Calculated properties

## Cu1 Mg1 Rh1 Zr1 (space group P-42m)
HSEsol+SOC results
computed bandgap energy: 0.00 eV

## Na4 Ni1 O6 Se1 (space group C2)
r2SCAN+U results
net spin moment: 0.00 μ_B/atom

## trigonal MgO2H2 (0001) with a tetragonal Zr3Te (110) overlayer
r2SCAN+rVV10 results
remark: this method failed a lab check: work of separation
interface separation energy: 1.63 J/m²

## In1 K1 O6 Ti2 (space group C2/c)
hybrid DFT (HSE06) results
computed E_g^dir: 5.48 eV
computed band gap with SOC: 5.44 eV